First-principles data

DFT-PBEsol gives CsSrP in P4/nmm a hole eff. mass (directional harmonic avg.) of 0.955 m_e, a shear modulus (VRH average) of 8.85 GPa, a Hill Young's modulus E$_{H}$ of 23.22 GPa, a second-order elastic constant C$_{11}$ of 39.38 GPa and a second-order elastic constant C$_{12}$ of 6.40 GPa.